Simulation summary

- Ag1 N2 Zr4 (Cmcm, orthorhombic): r²SCAN energy above hull 32 meV/atom, cohesive energy 6.19 eV/atom, states at Fermi level 0.35 per eV per atom, unenhanced Sommerfeld coefficient 5.74 mJ/(mol K²), density 7.40 g/cm³
- Nb2Co3Si (P63/mmc): r²SCAN energy above hull 32 meV/atom, cohesive energy 5.64 eV/atom, states at Fermi level 0.97 per eV per atom, unenhanced Sommerfeld coefficient 13.74 mJ/(mol K²), density 8.58 g/cm³
- Co1 Cr1 Ni1 O4 (P4$_1$22, tetragonal): r2SCAN+U vibrational entropy (50 K) 4.2 J/(mol K), vibrational entropy (100 K) 20.3 J/(mol K), vibrational entropy (200 K) 68.6 J/(mol K), vibrational entropy (298 K) 115.5 J/(mol K), vibrational entropy (600 K) 219.8 J/(mol K), vibrational entropy (1000 K) 304.5 J/(mol K)
- P3 S2 Sb1 Y6 (C2/m, monoclinic): r²SCAN energy above hull 42 meV/atom, cohesive energy 5.56 eV/atom, states at Fermi level 0.28 per eV per atom, unenhanced Sommerfeld coefficient 7.9 mJ/(mol K²), density 4.78 g/cm³, formation energy with spin-orbit coupling -1.946 eV/atom
- F6 Fe2 Fr1 (I4$_1$/amd, tetragonal): r2SCAN+U energy above hull 14 meV/atom, states at Fermi level 0.35 per eV per atom, unenhanced Sommerfeld coefficient 7.47 mJ/(mol K²), density 5.08 g/cm³, formation energy with spin-orbit coupling -2.737 eV/atom
- HfRu2Al10 (Cmcm): r²SCAN energy above hull 30 meV/atom, cohesive energy 4.70 eV/atom, states at Fermi level 0.19 per eV per atom, unenhanced Sommerfeld coefficient 5.7 mJ/(mol K²), density 5.35 g/cm³, formation energy with spin-orbit coupling -0.476 eV/atom
- R-Nb2O5 (C2/m): r²SCAN vibrational entropy (100 K) 30.1 J/(mol K), vibrational entropy (200 K) 84.7 J/(mol K), vibrational entropy (298 K) 132.3 J/(mol K), vibrational entropy (600 K) 235.2 J/(mol K), vibrational entropy (1000 K) 319.2 J/(mol K); vs measured: Nb2O5 (high-temperature form, P2/m): standard entropy = 137.2 J/(mol K)
- Al3 Cu1 Ti4 (Pmma, orthorhombic): r²SCAN energy above hull 42 meV/atom, cohesive energy 4.52 eV/atom, states at Fermi level 0.52 per eV per atom, unenhanced Sommerfeld coefficient 9.76 mJ/(mol K²), density 4.44 g/cm³
- Ni1 Ti1 Zn1 (P$\bar{6}$2m, hexagonal): r²SCAN energy above hull 44 meV/atom, cohesive energy 3.94 eV/atom, states at Fermi level 0.72 per eV per atom, unenhanced Sommerfeld coefficient 5.10 mJ/(mol K²), density 7.13 g/cm³
- Co1 O3 V1 (P$\bar{1}$, triclinic): r2SCAN+U vibrational entropy (50 K) 3.0 J/(mol K), vibrational entropy (100 K) 16.0 J/(mol K), vibrational entropy (200 K) 52.5 J/(mol K), vibrational entropy (298 K) 86.0 J/(mol K), vibrational entropy (600 K) 160.5 J/(mol K), vibrational entropy (1000 K) 221.5 J/(mol K)
- Ti2 V11 (R$\bar{3}$m, rhombohedral): r²SCAN energy above hull 107 meV/atom, cohesive energy 4.57 eV/atom, states at Fermi level 1.33 per eV per atom, unenhanced Sommerfeld coefficient 40.8 mJ/(mol K²), density 5.84 g/cm³
- Co1 Ir1 Ru4 (P3m1, trigonal), -1.6% [11$\bar{2}$0] uniaxial strain: PBEsol+DMFT electronic heat capacity coefficient γ 23.676 mJ/(mol K²)
- Fe2NiZnN (Cmmm): r²SCAN energy above hull 45 meV/atom, cohesive energy 4.17 eV/atom, states at Fermi level 0.49 per eV per atom, unenhanced Sommerfeld coefficient 5.75 mJ/(mol K²), density 7.62 g/cm³
- Cr2 Ir1 (Fd$\bar{3}$m, cubic): PBEsol+DMFT electronic heat capacity coefficient γ 6.762 mJ/(mol K²)
- VPtSe3Te (C2/m): PBEsol+DMFT electronic heat capacity coefficient γ 36.396 mJ/(mol K²)
- Ga2 Ge1 Mg1 N4 (I$\bar{4}$2m, tetragonal): r²SCAN vibrational entropy (50 K) 4.0 J/(mol K), vibrational entropy (100 K) 22.4 J/(mol K), vibrational entropy (200 K) 72.0 J/(mol K), vibrational entropy (298 K) 120.0 J/(mol K), vibrational entropy (600 K) 232.8 J/(mol K), vibrational entropy (1000 K) 328.0 J/(mol K)